We ran r2SCAN+rVV10 on C22H28N2O4 (P-1) and found that its electrons per atom (filled shells, N 2p) is 3.5 and its band centre from the valence band top (filled shells, N 2p) is -4.08 eV.
When BaLaTe2 (P63/mmc) is calculated with r2SCAN+rVV10, the electrons per atom (filled shells, Ba 5p) is 6.0, the band centre from the Fermi level (filled shells, Ba 5p) is -14.70 eV, the electrons per atom (filled shells, La 5d) is 2.1, the electrons per atom (filled shells, La 4f) is 0.2, the band centre from the Fermi level (filled shells, La 4f) is -2.48 eV and the electrons per atom (filled shells, Te 5s) is 1.7.
We ran DFT-r2SCAN on ScRh4CuAl2 (P4/mmm) and found that its electrons per atom (filled shells, Al 3p) is 2.1 and its band centre from the Fermi level (filled shells, Al 3p) is -3.46 eV.
We ran DFT-r2SCAN on Pd15PtCu4 (P4/mmm) and found that its electrons per atom (filled shells, Pd 4d) is 9.3, its band centre from the Fermi level (filled shells, Pd 4d) is -2.66 eV, its electrons per atom (filled shells, Pt 5d) is 9.0, its band centre from the Fermi level (filled shells, Pt 5d) is -2.95 eV, its electrons per atom (filled shells, Cu 3d) is 9.8 and its band centre from the Fermi level (filled shells, Cu 3d) is -2.02 eV.
We ran r2SCAN+U on AcMgPuO6 (P312) and found that its electrons per atom (filled shells, Ac 6d) is 0.9, its band centre from the valence band top (filled shells, Ac 6d) is -2.61 eV, its electrons per atom (filled shells, Ac 5f) is 0.4, its band centre from the valence band top (filled shells, Ac 5f) is -1.93 eV, its electrons per atom (filled shells, Pu 6d) is 1.6 and its band centre from the valence band top (filled shells, Pu 6d) is -3.46 eV.
When Y2Ni3Cu4 (Fmmm) is calculated with DFT-r2SCAN, the electrons per atom (filled shells, Y 4d) is 2.4, the band centre from the Fermi level (filled shells, Y 4d) is -2.70 eV, the electrons per atom (filled shells, Ni 3d) is 8.9, the band centre from the Fermi level (filled shells, Ni 3d) is -1.85 eV, the electrons per atom (filled shells, Cu 3d) is 9.7 and the band centre from the Fermi level (filled shells, Cu 3d) is -3.20 eV.
When Bi2Mo3O10(TeO3)2 (C2/c) is calculated with DFT-r2SCAN, the electrons per atom (filled shells, Te 5s) is 1.4, the band centre from the valence band top (filled shells, Te 5s) is -8.04 eV, the electrons per atom (filled shells, Te 5p) is 1.8, the band centre from the valence band top (filled shells, Te 5p) is -4.16 eV, the electrons per atom (filled shells, O 2p) is 4.8 and the band centre from the valence band top (filled shells, O 2p) is -2.64 eV.
We ran DFT-r2SCAN on Ni14CuGa (Amm2) and found that its electrons per atom (filled shells, Ga 4p) is 2.7 and its band centre from the Fermi level (filled shells, Ga 4p) is -4.57 eV.
We ran DFT-r2SCAN on TiSn(PO4)2 (P21/m) and found that its electrons per atom (filled shells, P 3p) is 1.0, its band centre from the valence band top (filled shells, P 3p) is -6.02 eV, its electrons per atom (filled shells, O 2p) is 5.0 and its band centre from the valence band top (filled shells, O 2p) is -3.89 eV.
We ran DFT-r2SCAN on CeMgSn (Pnma) and found that its electrons per atom (filled shells, Sn 5p) is 3.6 and its band centre from the Fermi level (filled shells, Sn 5p) is -2.32 eV.
We ran DFT-r2SCAN on Mg8Rh2Au (C2/m) and found that its electrons per atom (filled shells, Rh 4d) is 9.0, its band centre from the Fermi level (filled shells, Rh 4d) is -2.11 eV, its electrons per atom (filled shells, Au 5d) is 9.8 and its band centre from the Fermi level (filled shells, Au 5d) is -5.06 eV.
When copper(II) tantalate (Imm2) is calculated with r2SCAN+U, the electrons per atom (filled shells, Cu 3d) is 9.2, the band centre from the valence band top (filled shells, Cu 3d) is -3.21 eV, the electrons per atom (filled shells, Ta 5d) is 2.3, the band centre from the valence band top (filled shells, Ta 5d) is -3.77 eV, the electrons per atom (filled shells, O 2p) is 4.9 and the band centre from the valence band top (filled shells, O 2p) is -2.47 eV.
When La2MnNi9 (Cmmm) is calculated with DFT-r2SCAN, the electrons per atom (filled shells, La 5d) is 2.6, the band centre from the Fermi level (filled shells, La 5d) is -2.81 eV, the electrons per atom (filled shells, La 4f) is 0.3, the band centre from the Fermi level (filled shells, La 4f) is -1.80 eV, the electrons per atom (filled shells, Mn 3d) is 5.6 and the band centre from the Fermi level (filled shells, Mn 3d) is -2.84 eV.
We ran DFT-r2SCAN on AgMgF3 (R-3) and found that its electrons per atom (filled shells, Ag 4d) is 10, its band centre from the valence band top (filled shells, Ag 4d) is -0.73 eV, its electrons per atom (filled shells, F 2p) is 5.8 and its band centre from the valence band top (filled shells, F 2p) is -3.71 eV.
When NiAl2Si2 (Immm) is calculated with DFT-r2SCAN, the electrons per atom (filled shells, Ni 3d) is 8.9, the band centre from the Fermi level (filled shells, Ni 3d) is -3.30 eV, the electrons per atom (filled shells, Al 3p) is 2.0, the band centre from the Fermi level (filled shells, Al 3p) is -4.58 eV, the electrons per atom (filled shells, Si 3p) is 3.0 and the band centre from the Fermi level (filled shells, Si 3p) is -3.90 eV.
When Na4Ni3MnO8 (C2/m) is calculated with r2SCAN+U, the electrons per atom (filled shells, Ni 3d) is 8.1, the band centre from the valence band top (filled shells, Ni 3d) is -3.34 eV, the electrons per atom (filled shells, Mn 3d) is 4.8, the band centre from the valence band top (filled shells, Mn 3d) is -4.44 eV, the electrons per atom (filled shells, O 2p) is 5.1 and the band centre from the valence band top (filled shells, O 2p) is -3.22 eV.